Computed values

AlCo [P-6m2] was studied in LDA (VWN) (remark: another spin order may be lower), where its total spin moment equals 0.52 μB/formula unit. Within DFT-r2SCAN, triclinic GaAu3BaS4 [P-1] is found to have a total spin moment of 0.00 μB/formula unit. Within DFT-r2SCAN, cubic In3Ca4Li [Im-3m] is found to have a total spin moment of 0.00 μB/formula unit. rhombohedral Mg3SbAs [R-3] was studied in r2SCAN+rVV10, where its total spin moment equals 0.00 μB/formula unit. Within DFT-r2SCAN, CuZnGaF6 [P-31c] is found to have a total spin moment of 0.00 μB/formula unit. Within DFT-r2SCAN, tetragonal Cu4FeSe4 [I-42m] is found to have a total spin moment of 4.00 μB/formula unit. Within r2SCAN+U, monoclinic WLuO4 [P2/c] is found to have a total spin moment of 0.00 μB/formula unit. Within DFT-r2SCAN, hexagonal SnPt2Sc [P6_3/mmc] is found to have a total spin moment of 0.00 μB/formula unit. hexagonal HfMg2B6 [P6/mmm] was studied in r2SCAN+rVV10, where its total spin moment equals 0.00 μB/formula unit. SrCrI6O18 [R3] was studied in PBE+U (remark: another spin order may be lower), where its total spin moment equals 2.00 μB/formula unit. rhombohedral UIn2NaBr6 [R3] was studied in r2SCAN+U, where its total spin moment equals 3.0 μB/formula unit. monoclinic Mn3(PO4)2 (manganous phosphate) [P2_1/c] was studied in r2SCAN+U (remark: the magnetic order is undecided), where its total spin moment equals 5.00 μB/formula unit. Within DFT (LDA), rhombohedral VZrH4 [R-3m] (remark: doubtful) is found to have a total spin moment of 0.00 μB/formula unit. tetragonal PdPt2Ni2Ru [P4/mmm] was studied in DFT-r2SCAN (remark: doubtful: the cells may be in different spin or electronic states, so their differences needn't come from the stated change; another spin order may be lower), where its total spin moment equals 1.67 μB/formula unit. Within DFT-r2SCAN, trigonal CoSi9 [P-3m1] is found to have a total spin moment of 0.00 μB/formula unit. Within DFT-r2SCAN, HfCoCuSn [F-43m] is found to have a total spin moment of 0.00 μB/formula unit. orthorhombic Ni6PtCr [Fmmm] was studied in DFT-r2SCAN (remark: another spin order may be lower), where its total spin moment equals 7.66 μB/formula unit. Mg3Hg4Si3S13 [P-43n] was studied in r2SCAN+rVV10, where its total spin moment equals 0.00 μB/formula unit. Within DFT-r2SCAN, monoclinic Sr2IrO8H8 [P2_1/c] is found to have a total spin moment of 1.00 μB/formula unit. hexagonal MnAs (manganese arsenide) [P6_3/mmc] was studied in DFT-r2SCAN, where its total spin moment equals 4.0 μB/formula unit. LuPaO4 [Pmmn] was studied in DFT-r2SCAN, where its total spin moment equals 0.00 μB/formula unit. Within optB88-vdW, trigonal Cr2Hf4CN [P-3m1] (remark: another spin order may be lower) is found to have a total spin moment of 4.67 μB/formula unit. Within DFT-PBE, zircon-type terbium vanadate (remark: 4f moments left out) is found to have a total spin moment of 0.00 μB/formula unit. monoclinic Zn3Co5La11 [Cm] was studied in DFT-r2SCAN, where its total spin moment equals 1.00 μB/formula unit.